First-principles data

At the DFT-LDA level, beta-Sb2Te3 in C2/m shows a unit cell volume of 621.8 Å³, a number of formula units Z of 4 and a volume per atom of 31.09 Å³.
According to DFT (PBEsol), Ge4 Ni2 Ta1 Zr1 in No. 99 has a unit cell volume (8 atoms) of 121.0 Å³ and a volume per atom of 15.13 Å³.
At the r2SCAN meta-GGA level, Bi1 O6 Pb2 Ta1 in No. 123 shows a unit cell volume of 152.6 Å³ and a number of atoms in the cell of 10.
At the DFT (PBE) level, C5 Cu3 Fe9 in No. 189 shows a unit cell volume of 157.6 Å³ and a number of formula units Z of 1.